First-principles data

PET-MAD-S 1.6 (machine-learned potential) run on ordered In0.5Ga0.5Sb [Cm] finished: unit cell volume (8 atoms) = 256.0 Å³